Calculated properties

Co₂Hf₃ (C2/m, No. 12) | DFT-r2SCAN | theoretical band gap: 0.00 eV
Mg(BF4)2 (C2/c) | r2SCAN + spin-orbit coupling | valence spin splitting: 0.00 meV | valence spin splitting coefficient α: 0.00 eV Å | conduction spin splitting: 0.00 meV | conduction spin splitting coefficient α: 0.00 eV Å
RuSiP₃O₁₁ (R3̄c, No. 167) | DFT-r2SCAN | highest phonon frequency: 1324 cm-1 | highest longitudinal phonon frequency at gamma: 1324 cm-1 | mean phonon frequency: 545 cm-1 | Debye temperature of the mean phonon frequency: 1045 K | widest phonon gap: 80 cm-1 | zero point energy: 101.4 meV/atom
ZrTaIr2 (Pmma) | DFT-r2SCAN | colour CIELAB (L*): 78 | colour CIELAB (a*): 1 | colour CIELAB (b*): 2 | colour CIELAB (C*): 2